Simulation summary

formula, space group, case, theory, remark, result
Fe2Cu4AlIn7, C2, -, r2SCAN, -, average distance between Al and its 11 nearest neighbours 2.822 Å; average distance between In and its 11 nearest neighbours 2.934 Å
TbS2, P21/c, -, r2SCAN, -, maximum phonon frequency 398 cm^-1; average phonon wavenumber 197 cm^-1; Debye temperature from the mean phonon frequency 378 K; largest phonon band gap 56 cm^-1; ZPE 36.6 meV/atom; specific heat at constant volume at 298 K 0.307 kJ/(kg K)
TlInS2-III, P63/mmc, electrons, HSE06 + spin-orbit coupling, -, peak τ-scaled power factor σS²/τ at 900 K under the constraint abs(S) ≥ 100 μV K⁻¹ 21 ×10¹⁰ W/(m K² s)
orthorhombic CsSrI₃, "Cmcm, #63", -, "r2SCAN+U, at the ground state's structure", -, Ce(III) 5d level depth below EC (est.) 1.82 eV
tetragonal Sr₂IrPd₃Ga₄, "P4̄m2, #115", -, r2SCAN, -, imaginary part of the interband dielectric function at 3 eV 6.0; imaginary part of the interband dielectric function at 5 eV 4.4
hexagonal LaNi₃PdB, "P6/mmm, #191", -, r2SCAN, -, "real part of the dielectric function at 633 nm 5.3; optical dielectric constant (imaginary part, 633 nm) 23"
rhombohedral MnO₂, "R3̄m, #166", -, r2SCAN+U+rVV10, -, zz component of the Mn electric-field-gradient tensor in its principal axis system 2.00 ×10²¹ V/m²; η of the EFG at Mn 0.00; Mn quadrupolar coupling magnitude 16.0 MHz; max. NQR freq. (Mn) 4.79 MHz
Fm-3m Ag(111) on P6/mmm BaAg5(0001), -, -, r2SCAN+rVV10, -, interface separation energy 2.13 J/m2; shortest interatomic distance across the interface 2.82 Å; V_CPD 0.278 eV
rhombohedral Au₂InGe, "R3̄m, #166", -, r2SCAN, -, spectral width of the indefinite-permittivity range 0.00 eV; average imaginary part of the interband relative permittivity (800–2500 nm) 38
Na2SrAg2Sb2, R-3m, -, r2SCAN+rVV10, -, Sr quadrupolar coupling magnitude 3.74 MHz; max. NQR freq. (Sr) 0.623 MHz; zz component of the Ag electric-field-gradient tensor in its principal axis system 15.9 ×10²¹ V/m²; η of the EFG at Ag 0.00; zz component of the Sb electric-field-gradient tensor in its principal axis system -8.84 ×10²¹ V/m²; η of the EFG at Sb 0.00
cubic RbBaHgBi, "F4̄3m, #216", -, PET-MAD-S 1.6 (machine-learned potential), -, frequency of the lowest Γ-point optical mode (negative values denote imaginary frequencies) 31.89 cm^-1
orthorhombic AlCoNiAg, "Pmmm, #47", -, TM, -, density of states within about 0.4 eV of the Fermi energy 0.740 states/eV per atom; spin polarization P close to the Fermi level -55.28 %; maximum local spin moment 1.038 μ_B
cubic HfFe₄Al, "F4̄3m, #216", parallel spin configuration, r2SCAN, doubtful, mean atomic volume 13.5 Å^3/atom
rhombohedral MgZnMn₂O₆, "R3, #146", -, r2SCAN+U, -, ΔE_hull 2 meV/atom; crystallographic density Dx 5.05 g/cm³
TiW2TaC4, P2/m, -, PBEsol, -, E_f -0.40 eV atom⁻¹
tetragonal YMnRuSi₂, "I4̄m2, #119", -, r2SCAN, -, "CIELAB lightness 76; CIELAB a* (+ red, − green) 3; b* 6; chroma C* 6"
In₂AsP(110) contacted by Ta, -, -, r2SCAN, -, interface energy per unit area -0.21 J/m2
a-SiAlBCaOx (Si:Al:B:Ca = 49:17:17:17), -, -, r2SCAN+rVV10, a learned potential made the glass, harmonic specific heat at 500 K 0.983 kJ/(kg K); harmonic specific heat at 600 K 1.04 kJ/(kg K)
monoclinic Mg₂Pd₃As₂, "C2/m, #12", -, r2SCAN, -, volume-specific absorption cross-section σ_abs/V of a small sphere in H₂O (400–700 nm) 19 μm²/μm³; volume-specific absorption cross-section σ_abs/V of a small sphere in H₂O (700–1350 nm) 6.7 μm²/μm³
Yb2Cu2O5, Pna21, -, r2SCAN, -, magnitude of the spin contribution to the ytterbium magnetic moment in the presence of SOC 0.81 μ_B; magnitude of the spin contribution to the copper magnetic moment in the presence of SOC 0.61 μ_B; total spin magnetization with SOC 0.16 μB per formula unit
monoclinic Ce₂SiS₅, "P2₁/c, #14", -, r2SCAN, -, spontaneous magnetization 0.032 T
monoclinic La₂ScCrS₆, "P2₁/c, #14", -, r2SCAN and PBEsol+U, -, highest infrared-active longitudinal optical mode frequency 376 cm^-1
tetragonal LiYAsH, "P4/nmm, #129", -, r2SCAN, -, H quadrupolar coupling magnitude 0.0037 MHz; max. NQR freq. (H) 0.0028 MHz
orthorhombic FeSi₂, "Cmce, #64", "substitutional S impurity at the Si site (SSi) (site 2 of 2), sublattice concentration 1/16", PBEsol+SOC, "doubtful: the moment doesn't fit the electron count, so bands are partly filled on this k-mesh", total spin magnetic moment of the cell 1.406 μ_B; maximum local spin moment 0.356 μ_B; highest atom-resolved orbital moment mL in absolute value 0.008 μ_B